At the DFT-r2SCAN level, cesium sodium thorium oxide (Cs2Na2ThO4) [#12] shows an electric field gradient (EFG) Vzz at cesium nuclei of -15.8 ×10²¹ V/m², a ηQ(Cs) of 0.68, a Cs quadrupolar coupling constant CQ (absolute value) of 1.31 MHz, a position of the highest-frequency peak in the cesium NQR spectrum of 0.268 MHz, an electric field gradient (EFG) Vzz at sodium nuclei of 1.73 ×10²¹ V/m² and a ηQ(Na) of 0.63. According to r2SCAN+rVV10, TlSrTaS4 [P21/m] has an electric field gradient (EFG) Vzz at tantalum nuclei of -10.2 ×10²¹ V/m², a ηQ(Ta) of 0.57, a Ta quadrupolar coupling constant CQ (absolute value) of 782 MHz and a position of the highest-frequency peak in the tantalum NQR spectrum of 162 MHz. According to r2SCAN+U, Ti3Co2P6TeO24 [#146] has an electric field gradient (EFG) Vzz at tellurium nuclei of -8.09 ×10²¹ V/m² and a ηQ(Te) of 0.00. At the r2SCAN+rVV10 level, BaB2H6 [#160] shows an electric field gradient (EFG) Vzz at barium nuclei of 8.30 ×10²¹ V/m², a ηQ(Ba) of 0.00, a Ba quadrupolar coupling constant CQ (absolute value) of 47.4 MHz and a position of the highest-frequency peak in the barium NQR spectrum of 23.7 MHz. At the DFT-r2SCAN level, gallium tungsten sulfide (GaW4S8) [#216] shows an electric field gradient (EFG) Vzz at gallium nuclei of 0.00 ×10²¹ V/m², an electric field gradient (EFG) Vzz at tungsten nuclei of 0.35 ×10²¹ V/m² and a ηQ(W) of 0.00. At the r2SCAN+rVV10 level, cesium rubidium silver chloride (Cs2RbAgCl5) [#36] shows an electric field gradient (EFG) Vzz at rubidium nuclei of -4.77 ×10²¹ V/m², a ηQ(Rb) of 0.84, a Rb quadrupolar coupling constant CQ (absolute value) of 15.4 MHz and a position of the highest-frequency peak in the rubidium NQR spectrum of 8.56 MHz. At the r2SCAN+rVV10 level, C9H9Cl2NO [#2] shows an electric field gradient (EFG) Vzz at oxygen nuclei of -14.8 ×10²¹ V/m², a ηQ(O) of 0.20, an O quadrupolar coupling constant CQ (absolute value) of 9.17 MHz, a position of the highest-frequency peak in the oxygen NQR spectrum of 2.73 MHz, an electric field gradient (EFG) Vzz at nitrogen nuclei of -13.2 ×10²¹ V/m² and a ηQ(N) of 0.69. At the DFT-r2SCAN level, Pd2AuIn [Pmma] shows an electric field gradient (EFG) Vzz at indium nuclei of -5.26 ×10²¹ V/m², a ηQ(In) of 0.59, an In quadrupolar coupling constant CQ (absolute value) of 98.2 MHz and a position of the highest-frequency peak in the indium NQR spectrum of 15.9 MHz. At the DFT-r2SCAN level, the Mg-Ag-Sn compound MgAg14Sn [#123] shows an electric field gradient (EFG) Vzz at magnesium nuclei of -0.35 ×10²¹ V/m², a ηQ(Mg) of 0.00, a Mg quadrupolar coupling constant CQ (absolute value) of 1.68 MHz and a position of the highest-frequency peak in the magnesium NQR spectrum of 0.505 MHz. At the DFT-r2SCAN level, calcium magnesium titanium oxide (CaMg2Ti2O7) [#36] shows an electric field gradient (EFG) Vzz at calcium nuclei of -2.43 ×10²¹ V/m², a ηQ(Ca) of 0.95, a Ca quadrupolar coupling constant CQ (absolute value) of 2.40 MHz, a position of the highest-frequency peak in the calcium NQR spectrum of 0.465 MHz, an electric field gradient (EFG) Vzz at magnesium nuclei of -1.39 ×10²¹ V/m² and a ηQ(Mg) of 0.69. According to DFT-r2SCAN, HoPmO2Te [#11] has an electric field gradient (EFG) Vzz at tellurium nuclei of 5.45 ×10²¹ V/m² and a ηQ(Te) of 0.63. At the DFT-r2SCAN level, CuTh2P3O12 [#15] shows an electric field gradient (EFG) Vzz at copper nuclei of -9.09 ×10²¹ V/m², a ηQ(Cu) of 0.34, a Cu quadrupolar coupling constant CQ (absolute value) of 48.4 MHz, a position of the highest-frequency peak in the copper NQR spectrum of 24.6 MHz, an electric field gradient (EFG) Vzz at thorium nuclei of -30.3 ×10²¹ V/m² and a ηQ(Th) of 0.27. According to r2SCAN+U+rVV10, rubidium barium manganese chloride (RbBa2MnCl8) [#2] has an electric field gradient (EFG) Vzz at rubidium nuclei of -3.99 ×10²¹ V/m², a ηQ(Rb) of 0.85, a Rb quadrupolar coupling constant CQ (absolute value) of 12.9 MHz, a position of the highest-frequency peak in the rubidium NQR spectrum of 7.16 MHz, an electric field gradient (EFG) Vzz at barium nuclei of -7.33 ×10²¹ V/m² and a ηQ(Ba) of 0.74. At the DFT-r2SCAN level, the Y-Pt-Zn-Al compound YPtZnAl2 [#107] shows an electric field gradient (EFG) Vzz at aluminum nuclei of 1.72 ×10²¹ V/m², a ηQ(Al) of 0.16, an Al quadrupolar coupling constant CQ (absolute value) of 6.09 MHz and a position of the highest-frequency peak in the aluminum NQR spectrum of 1.82 MHz. According to DFT-r2SCAN, cobalt nickel silicide (CoNiSi4) [#166] has an electric field gradient (EFG) Vzz at cobalt nuclei of 0.97 ×10²¹ V/m², a ηQ(Co) of 0.00, a Co quadrupolar coupling constant CQ (absolute value) of 9.90 MHz, a position of the highest-frequency peak in the cobalt NQR spectrum of 2.12 MHz, an electric field gradient (EFG) Vzz at nickel nuclei of -0.85 ×10²¹ V/m² and a ηQ(Ni) of 0.00. At the r2SCAN+rVV10 level, C4H16I4N2O2Pb [#14] shows an electric field gradient (EFG) Vzz at oxygen nuclei of -17.3 ×10²¹ V/m², a ηQ(O) of 0.83, an O quadrupolar coupling constant CQ (absolute value) of 10.7 MHz and a position of the highest-frequency peak in the oxygen NQR spectrum of 2.90 MHz.